{"compound": "amorphous Si77Y18B5 oxynitride with 43% N", "method": "r2SCAN+rVV10", "remark": "a learned potential made the glass; this method failed its lab check; its conductivities tend to be low", "kAF (T = 600 K) [W/mK]": 1.11}
{"compound": "67SiO2-11.7K2O-21.2CaO glass (mol%)", "method": "r2SCAN+rVV10", "remark": "a learned potential made the glass; the cells have voids; this method failed its lab check; its conductivities tend to be low", "kAF (T = 600 K) [W/mK]": 0.777}
{"compound": "36.4Nb2O5-39.4HfO2-15.2Y2O3-9.1ZrO2 glass (mol%)", "method": "r2SCAN+rVV10", "remark": "a learned potential made the glass; this method failed its lab check; its conductivities tend to be low", "kAF (T = 600 K) [W/mK]": 0.957}
{"compound": "74.2ZnO-25.8In2O3 glass (mol%)", "method": "r2SCAN+rVV10", "remark": "a learned potential made the glass; this method failed its lab check; its conductivities tend to be low", "kAF (T = 100 K) [W/mK]": 0.458, "kAF (T = 150 K) [W/mK]": 0.586, "kAF (T = 200 K) [W/mK]": 0.673, "kAF (T = 250 K) [W/mK]": 0.731, "kAF (T = 400 K) [W/mK]": 0.816, "kAF (T = 500 K) [W/mK]": 0.841}
{"compound": "amorphous Ti85Bi10W5 oxide", "method": "r2SCAN+rVV10", "remark": "a learned potential made the glass; this method failed its lab check; its conductivities tend to be low", "kAF (T = 600 K) [W/mK]": 1.27}
{"compound": "48.1Al2O3-19.3SiO2-17.8HfO2-14.8SrO glass (mol%)", "method": "r2SCAN+rVV10", "remark": "a learned potential made the glass; this method failed its lab check; its conductivities tend to be low", "kAF (T = 600 K) [W/mK]": 1.16}
{"compound": "Ge44Sb17Se39 glass", "method": "r2SCAN+rVV10", "remark": "a learned potential made the glass; this method failed its lab check; its conductivities tend to be low", "kAF (T = 100 K) [W/mK]": 0.176, "kAF (T = 150 K) [W/mK]": 0.188, "kAF (T = 200 K) [W/mK]": 0.193, "kAF (T = 250 K) [W/mK]": 0.195, "kAF (T = 400 K) [W/mK]": 0.198, "kAF (T = 500 K) [W/mK]": 0.198}
{"compound": "amorphous C61H39 at 1.629 g/cm³", "method": "r2SCAN+rVV10", "remark": "a learned potential made the glass; this method failed its lab check; its conductivities tend to be low", "kAF (T = 100 K) [W/mK]": 0.314, "kAF (T = 150 K) [W/mK]": 0.481, "kAF (T = 200 K) [W/mK]": 0.629, "kAF (T = 250 K) [W/mK]": 0.756, "kAF (T = 400 K) [W/mK]": 1.02, "kAF (T = 500 K) [W/mK]": 1.14}
{"compound": "62.1SnO2-19.3Al2O3-18.6In2O3 glass (mol%)", "method": "r2SCAN+rVV10", "remark": "a learned potential made the glass; this method failed its lab check; its conductivities tend to be low", "kAF (T = 100 K) [W/mK]": 0.414, "kAF (T = 150 K) [W/mK]": 0.567, "kAF (T = 200 K) [W/mK]": 0.678, "kAF (T = 250 K) [W/mK]": 0.757, "kAF (T = 400 K) [W/mK]": 0.884, "kAF (T = 500 K) [W/mK]": 0.924}
{"compound": "Ge32As29Se39 glass", "method": "r2SCAN+rVV10", "remark": "a learned potential made the glass; this method failed its lab check; its conductivities tend to be low", "kAF (T = 100 K) [W/mK]": 0.164, "kAF (T = 150 K) [W/mK]": 0.176, "kAF (T = 200 K) [W/mK]": 0.182, "kAF (T = 250 K) [W/mK]": 0.184, "kAF (T = 400 K) [W/mK]": 0.187, "kAF (T = 500 K) [W/mK]": 0.188}
{"compound": "49.3In2O3-50.7SnO2 glass (mol%)", "method": "r2SCAN+rVV10", "remark": "a learned potential made the glass; this method failed its lab check; its conductivities tend to be low", "kAF (T = 100 K) [W/mK]": 0.441, "kAF (T = 150 K) [W/mK]": 0.576, "kAF (T = 200 K) [W/mK]": 0.670, "kAF (T = 250 K) [W/mK]": 0.736, "kAF (T = 400 K) [W/mK]": 0.836, "kAF (T = 500 K) [W/mK]": 0.865}
{"compound": "Ge25Sb25Se50 glass", "method": "r2SCAN+rVV10", "remark": "a learned potential made the glass; this method failed its lab check; its conductivities tend to be low", "kAF (T = 100 K) [W/mK]": 0.153, "kAF (T = 150 K) [W/mK]": 0.162, "kAF (T = 200 K) [W/mK]": 0.166, "kAF (T = 250 K) [W/mK]": 0.168, "kAF (T = 400 K) [W/mK]": 0.170, "kAF (T = 500 K) [W/mK]": 0.170}
{"compound": "75.8TiO2-20.5Ta2O5-3.7Nb2O5 glass (mol%)", "method": "r2SCAN+rVV10", "remark": "a learned potential made the glass; this method failed its lab check; its conductivities tend to be low", "kAF (T = 100 K) [W/mK]": 0.424, "kAF (T = 150 K) [W/mK]": 0.608, "kAF (T = 200 K) [W/mK]": 0.745, "kAF (T = 250 K) [W/mK]": 0.845, "kAF (T = 400 K) [W/mK]": 1.01, "kAF (T = 500 K) [W/mK]": 1.07}
{"compound": "amorphous Sb25Ge10Se55S10", "method": "r2SCAN+rVV10", "remark": "a learned potential made the glass; this method failed its lab check; its conductivities tend to be low", "kAF (T = 600 K) [W/mK]": 0.155}
{"compound": "Hf0.77Si0.23O1.333N0.444 glass", "method": "r2SCAN+rVV10", "remark": "a learned potential made the glass; this method failed its lab check; its conductivities tend to be low", "kAF (T = 100 K) [W/mK]": 0.360, "kAF (T = 150 K) [W/mK]": 0.493, "kAF (T = 200 K) [W/mK]": 0.596, "kAF (T = 250 K) [W/mK]": 0.674, "kAF (T = 400 K) [W/mK]": 0.808, "kAF (T = 500 K) [W/mK]": 0.851}
{"compound": "65.8SiO2-21.5Al2O3-12.8P2O5 glass (mol%)", "method": "r2SCAN+rVV10", "remark": "a learned potential made the glass; this method failed its lab check; its conductivities tend to be low", "kAF (T = 100 K) [W/mK]": 0.443, "kAF (T = 150 K) [W/mK]": 0.614, "kAF (T = 200 K) [W/mK]": 0.733, "kAF (T = 250 K) [W/mK]": 0.820, "kAF (T = 400 K) [W/mK]": 0.975, "kAF (T = 500 K) [W/mK]": 1.03}